DFT results

compound	symmetry	case	method	remark	result	experimental value
francium palladium hydride (Fr$_2$PdH$_6$)	Fm$\bar{3}$m, No. 225	at 4 GPa	TASK	-	calculated direct gap E$_g$,dir 4.585 eV	-
silver bismuth selenide (Ag$_3$BiSe$_3$)	R3c, No. 161	-	HSE06	-	calculated bandgap energy 1.05 eV	-
vanadium fluoride (VF$_5$)	Pnma, No. 62	(001) surface plane, top layer half a plane of F, then F, from the bulk band edges	r²SCAN+rVV10	-	surface IP 10.85 eV	-
cesium silver fluoride (Cs$_2$AgF$_4$)	Cmce, No. 64	-	optB86b-vdW	-	formation energy per atom -2.24 eV/atom	-
R-3m PtCoO2(0001) on P63/mmc K3P(0001)	-	-	r²SCAN+rVV10	this method failed a lab check: work of separation	work of interfacial separation 2.21 J/m²	-
Zr2PtGe2	P4/mbm	(100) surface, 9.8 Å film	BEEF-vdW	doubtful: it includes the strain energy of another functional's geometry	surface energy γ 1.58 J/m²	-
BaMg(SO$_4$)$_2$	R$\bar{3}$, No. 148	-	r²SCAN	-	constant-volume specific heat capacity at 298 K 0.552 kJ/(kg K)	-
CaZrNi2As2	P63/mmc	-	r²SCAN	-	modulus of the zirconium nuclear quadrupole coupling e²Qq/h 2.80 MHz; maximum zirconium nuclear quadrupole resonance (NQR) frequency 0.841 MHz; V$_{zz}$(Ni) 2.75 ×10²¹ V/m²; EFG asymmetry parameter η at the Ni site 0.00; modulus of the nickel nuclear quadrupole coupling e²Qq/h 10.8 MHz; maximum nickel nuclear quadrupole resonance (NQR) frequency 5.40 MHz	-
barium iridium gold antimonide (BaIrAuSb$_2$)	P4/nmm, No. 129	-	r²SCAN+rVV10	-	perceptual lightness L* 71; a* coordinate in CIELAB color space 2; b* (CIELAB color) 3; chroma C* 4	-
Sr$_2$Ag$_4$In$_5$ intermetallic	Fmmm, No. 69	-	r²SCAN	-	width of the photon-energy range with hyperbolic dispersion 0.00 eV; ⟨ε$_2$^inter⟩ (800–2500 nm) 48	-
cadmium mercury zinc telluride (CdHgZnTe$_3$)	P3m1, No. 156	-	LDA	-	cell volume per atom 31.2 Å³/atom	-
ZrRuZn$_2$ intermetallic	Pmmn, No. 59	-	r²SCAN	-	minimum Zn–Zn interatomic distance 2.69 angstrom; minimum Ru–Zn interatomic distance 2.70 angstrom; minimum Zr–Ru interatomic distance 2.75 angstrom	-
Nb$_2$Co$_3$Ru intermetallic	R$\bar{3}$m, No. 166	-	PBEsol	-	cell volume per atom 12.9 Å³/atom	-
magnesium selenide (MgSe)	P4$_2$/mnm, No. 136	-	DSH	-	calculated bandgap energy 4.57 eV	MgSe (zinc blende, F-43m): band gap = 4.05 eV (300 K)
CsNaMoCl6	P312	-2.4% biaxial strain in the (0001) plane	PBEsol	-	DOS near E$_F$ (about ±0.2 eV) 0.795 states/eV per atom; spin polarization P close to the Fermi level 100 %; maximum local spin moment 1.426 μ_B; E$_{strained}$ − E$_{unstrained}$ 2.102 meV atom⁻¹; average in-plane stress (tensile positive) -0.447 GPa	-
KMgP	P4/nmm	electrons	HSE06 + spin-orbit coupling	-	maximum PF/τ at room temperature with a Seebeck coefficient of at least 100 μV/K in magnitude 1.9 ×10¹⁰ W/(m K² s); maximum PF/τ at 600 K with a Seebeck coefficient of at least 100 μV/K in magnitude 5.5 ×10¹⁰ W/(m K² s)	-